DFT results

| Crystal | Space group | Functional | Result |
|---|---|---|---|
| SrLaCuOsO6 | P1, No. 1 | r2SCAN meta-GGA | cell volume V 124.2 Å³; number of formula units Z 1 |
| NaRhAs | P21/c | r2SCAN meta-GGA | cell volume V (12 atoms) 223.4 Å³; volume per atom 18.62 Å³ |
| Sc2AlN3 | I4/mmm, No. 139 | HSE06 hybrid DFT | cell volume V (Z = 2) 125.7 Å³ |
| CrRu2MgZn | Pmmn, No. 59 | r2SCAN meta-GGA | cell volume V 279.8 Å³; number of formula units Z 4 |